According to DFT (r2SCAN), CaAg₂In₃ (Immm, orthorhombic) has a resistivity–mean free path product along the worst axis of 21.1 ×10⁻¹⁶ Ω m².

At the DFT (r2SCAN) level, SrZnSn (P6₃/mmc, hexagonal) shows a resistivity–mean free path product along the worst axis of 201 ×10⁻¹⁶ Ω m².

According to DFT (r2SCAN), Ca₄Pd₄Ge₃ (C2/c, monoclinic) has a resistivity–mean free path product along the worst axis of 37.9 ×10⁻¹⁶ Ω m².

According to DFT (r2SCAN), TaIrPd₂ (Amm2, orthorhombic) has a resistivity–mean free path product along the worst axis of 43.9 ×10⁻¹⁶ Ω m².

According to DFT (r2SCAN), Ba₂Au₃GaAl₄ (P4̄m2, tetragonal) has a resistivity–mean free path product along the worst axis of 46.5 ×10⁻¹⁶ Ω m².

According to DFT (r2SCAN), Ti₂Pd₂Ag₂InAl (P4̄m2, tetragonal) has a resistivity–mean free path product along the worst axis of 28.2 ×10⁻¹⁶ Ω m².

At the r2SCAN+rVV10 level, Au₃Bi₅Sb (P31m, trigonal) shows a resistivity–mean free path product along the worst axis of 13.2 ×10⁻¹⁶ Ω m².

At the DFT (r2SCAN) level, SrCuS₂ (P4/nmm, tetragonal) shows a resistivity–mean free path product along the worst axis of 150 ×10⁻¹⁶ Ω m².